First-principles data

With DFT (r2SCAN), we obtain for Na2HgGeO4 (I-4) a unit-cell volume (Z = 2) of 237.1 Å³. Calculations on Mg2HgSSe2 (Cmc2_1) with SevenNet-l3i5 (machine-learned potential) yield a unit-cell volume of 646.2 Å³ and a number of atoms in the cell of 24. Calculations on SrNi2Sb2 (I4/mmm) with BEEF-vdW yield a unit-cell volume (10 atoms) of 220.7 Å³. Calculations on CdScPS (R3m) with DFT (LDA) yield a unit-cell volume (hexagonal axes, Z = 3) of 289.0 Å³ and a volume per atom of 24.08 Å³. With DFT-PBEsol, we obtain for MgYAu2 (Fm-3m) a unit-cell volume of 319.2 Å³ and a number of formula units Z of 4. With r2SCAN+U, we obtain for Tl2CuCoCl6 (I4/m) a unit-cell volume (Z = 2) of 476.4 Å³ and a volume per atom of 23.82 Å³. With r2SCAN+rVV10, we obtain for Mo2O2BrCl7 (P1) a unit-cell volume of 280.8 Å³, a number of atoms in the cell of 12 and a volume per atom of 23.40 Å³. Calculations on Ca3Ge (Pm-3m) with DFT (r2SCAN) yield a unit-cell volume (Z = 1) of 113.4 Å³. With r2SCAN+rVV10, we obtain for Sn2AsTe (P2/m) a unit-cell volume of 458.7 Å³ and a number of atoms in the cell of 16. Calculations on HfV2Ta6C6 (Immm) with DFT (r2SCAN) yield a unit-cell volume of 377.8 Å³ and a number of atoms in the cell of 30. Calculations on Ni(HF2)3 (P-1) with r2SCAN+U yield a unit-cell volume (10 atoms) of 113.9 Å³ and a volume per atom of 11.39 Å³. Calculations on rock-salt indium monotelluride with DFT-PBEsol yield a unit-cell volume (8 atoms) of 233.8 Å³. With DFT (r2SCAN), we obtain for YZnAsO (P4/nmm) a unit-cell volume (8 atoms) of 137.8 Å³. With hybrid DFT (HSE06), we obtain for HgIn4As4Se (R3m) a unit-cell volume (hexagonal axes) of 860.2 Å³, a number of formula units Z of 3 and a volume per atom of 28.67 Å³. With DFT (r2SCAN), we obtain for simple cubic antimony a unit-cell volume of 29.50 Å³, a number of atoms in the cell of 1 and a volume per atom of 29.50 Å³. Calculations on Ba2SnTiO6 (P4/mmm) with DFT-PBEsol yield a unit-cell volume of 132.9 Å³ and a number of atoms in the cell of 10.